Computed values

monoclinic Cd$_{5}$STe$_{6}$Zn$_{2}$ [#8] by Stillinger-Weber (force field) → unit cell volume 864.1 Å³, number of formula units Z 2
Ni3Ge4 [R-3m] by PBEsol → volume of the conventional unit cell (hexagonal axes, 21 atoms) 298.6 Å³, volume per atom 14.22 Å³
tetragonal Cu$_{3}$RuSc$_{4}$ [#123] by r2SCAN → unit cell volume (8 atoms) 134.6 Å³
orthorhombic barium pentafluoroaluminate [#19] by r2SCAN → unit-cell volume 388.1 Å³, number of formula units Z 4
tetragonal AuLa$_{2}$O$_{2}$ [#139] by MACE-MPA-0 (machine-learned potential) → conventional cell volume (Z = 2) 210.7 Å³
alpha-Ti [P63/mmc] by PBEsol → unit cell volume (2 atoms) 33.36 Å³, volume per atom 16.68 Å³
orthorhombic Co$_{4}$Cu$_{2}$NiRu [#71] by PBEsol → conventional cell volume 176.4 Å³, number of formula units Z 2
Rb2HfSe3 [C2/m] by r2SCAN+rVV10 → cell volume V 875.3 Å³, number of atoms in the cell 24